Simulation summary

ZrHf3Si4 in Pm by r2SCAN -> unit cell volume 136.6 Å³, number of atoms in the cell 8, volume per atom 17.07 Å³
AgInTe2 in Pna21 by LDA -> conventional cell volume (16 atoms) 522.7 Å³
PdPtSi in P-62m by PET-OMat-S (machine-learned potential) -> cell volume (9 atoms) 132.8 Å³
AlC₂LiO₆ in P3̄1c by HSE06 -> conventional cell volume 179.2 Å³, number of atoms in the cell 20, volume per atom 8.960 Å³
Cr₂GdGe₂ in I4/mmm by PET-OMat-S (machine-learned potential) -> unit cell volume (Z = 2) 170.5 Å³
HfInNb₅Sb in Pmm2 by PBEsol -> cell volume (8 atoms) 148.2 Å³
LiCaAlAs2 in P3m1 by r2SCAN -> unit cell volume (5 atoms) 105.5 Å³
NaSbTe2 in R3m by PBEsol -> cell volume V (hexagonal axes, 12 atoms) 376.8 Å³
AsInPTl in Pmm2 by PBEsol+D3 -> unit cell volume 107.9 Å³, number of atoms in the cell 4
cubic perovskite BaNbO₃ by r2SCAN -> cell volume (Z = 1) 68.95 Å³
Hf₃Li₂N₄ in P6₃/mmc by r2SCAN -> cell volume 191.3 Å³, number of atoms in the cell 18
ordered Mg₀.₅Zn₀.₅O in P3m1 by SevenNet-0+D3(BJ) (machine-learned potential) -> unit-cell volume 48.08 Å³, number of atoms in the cell 4
Hg₂MgS₅SeZn₃ in Cm by LDA -> cell volume 519.1 Å³, number of formula units Z 2, volume per atom 21.63 Å³
ordered MgSn₀.₅Ge₀.₅N₂ in Pc by r2SCAN -> cell volume 204.8 Å³, number of atoms in the cell 16, volume per atom 12.80 Å³
F₄O₄Zr₃ in P6̄ by r2SCAN -> unit cell volume 153.4 Å³, number of atoms in the cell 11, volume per atom 13.95 Å³
C₈Ge₂W₂Zr₇ in P6₃/mmc by r2SCAN -> unit-cell volume (38 atoms) 510.3 Å³, volume per atom 13.43 Å³
ordered Ge₀.₈Sn₀.₂Te in Immm by PET-OMAD-S (machine-learned potential) -> cell volume V 533.1 Å³, number of atoms in the cell 20, volume per atom 26.66 Å³
ordered Hf₀.₅Zr₀.₅O₂ in P2₁/m by MACE-MPA-0+D3(BJ) (machine-learned potential) -> cell volume V (12 atoms) 135.7 Å³
GaN₄ScY₂ in R3̄m by PBE -> volume of the unit cell (hexagonal axes) 303.8 Å³, number of formula units Z 3
PbZnTe2 in P4/mmm by r2SCAN -> volume of the unit cell 118.6 Å³, number of formula units Z 1
CdO₂Rb₂ in I4/mmm by PET-OMat-S (machine-learned potential) -> volume of the unit cell 258.6 Å³, number of formula units Z 2
Al₃CuRh₂W₂ in P4mm by PBEsol -> unit cell volume 113.9 Å³, number of formula units Z 1
Ca₃Sr₂Zn₂ in C2/m by PET-MAD-S 1.6 (machine-learned potential) -> unit-cell volume 508.2 Å³, number of formula units Z 2
ordered AlGaSe₀.₅Te₂.₅ in P1 by PET-OMAD-S (machine-learned potential) -> unit-cell volume (10 atoms) 296.7 Å³, volume per atom 29.67 Å³